Simulation summary

Dion–Jacobson Ba₂CsO₁₀Ta₃
functional: r2SCAN
cell volume V (16 atoms): 249.8 Å³

NbO₄Sb in Pna2₁
functional: r2SCAN
cell volume V (Z = 4): 326.9 Å³

LaNO₂Ti in I2₁2₁2₁
functional: PBEsol
cell volume V (20 atoms): 241.5 Å³

C6H4O4S2 in P1
functional: r²SCAN+D4
cell volume V (16 atoms): 193.1 Å³

Co₅Fe₃ in Pmm2
functional: PBE
cell volume V (8 atoms): 90.77 Å³
volume per atom: 11.35 Å³

ordered SrHf₀.₅Zr₀.₅O₃ in P4/mbm
functional: PBEsol
cell volume V: 271.8 Å³
number of atoms in the cell: 20
volume per atom: 13.59 Å³

CaGeSr in P4/nmm
functional: r2SCAN
cell volume V (6 atoms): 189.6 Å³

F₅Mn in Pnma
functional: r²SCAN+U+rVV10
cell volume V: 310.3 Å³
number of formula units Z: 4
volume per atom: 12.93 Å³

KAg2SbS4 in I-42m
functional: HSE06+D3
cell volume V: 382.7 Å³
number of atoms in the cell: 16

HgMg₃S₃Se in Cm
functional: r2SCAN
cell volume V: 389.5 Å³
number of formula units Z: 2

Cd₂PbSeTe₂ in I4/mmm
functional: MACE-MPA-0 (machine-learned potential)
cell volume V (Z = 2): 351.6 Å³
volume per atom: 29.30 Å³

HgPm₄S₂ in P6₃/mmc
functional: r²SCAN+rVV10
cell volume V (14 atoms): 381.6 Å³
volume per atom: 27.26 Å³